Simulation summary

Li3TeF (space group Pm-3m) was studied in WC, where its unit cell volume equals 73.71 Å³ and its number of formula units Z equals 1.
Within PBEsol, ZrRuSi (space group Pnma) is found to have a conventional cell volume (Z = 4) of 189.7 Å³.
Within r2SCAN0, cesium metaphosphate (space group Pma2) is found to have a unit cell volume (Z = 2) of 192.8 Å³ and a volume per atom of 19.28 Å³.
Y2PtSi (space group Amm2) was studied in mBEEF, where its unit-cell volume equals 178.5 Å³ and its number of atoms in the cell equals 8.
Within TM, B2 CoGa (space group Pm-3m) is found to have a volume of the unit cell (2 atoms) of 22.97 Å³.
RuCu (space group R-3m) was studied in PET-OMAD-S (machine-learned potential), where its volume of the unit cell (hexagonal axes) equals 75.69 Å³ and its number of formula units Z equals 3.
Hg2Mg2SeTe3 (space group P3m1) was studied in PBEsol, where its cell volume equals 260.6 Å³ and its number of formula units Z equals 1.
Within optPBE-vdW, rubidium hydrosulfide (space group R3m) is found to have a cell volume (hexagonal axes, 9 atoms) of 240.4 Å³ and a volume per atom of 26.71 Å³.
MgRuTaO6 (space group P4_2nm) was studied in r2SCAN, where its unit cell volume (Z = 2) equals 198.9 Å³.
DyBe13 (space group Fm-3c) was studied in r2SCAN, where its volume of the conventional unit cell equals 1054 Å³ and its number of atoms in the cell equals 112.
LuSiO (space group R-3m) was studied in PBEsol, where its unit cell volume (hexagonal axes) equals 286.4 Å³ and its number of formula units Z equals 6.
Sr2TaP2 (space group Cm) was studied in r2SCAN, where its cell volume (160 atoms) equals 4053 Å³ and its volume per atom equals 25.33 Å³.